We ran r²SCAN+rVV10 with HSE06 band edges on a vertical SbI3/HfS2 heterostructure of monolayers and found that its conduction-band offset (top layer minus the bottom layer) is 0.822 eV.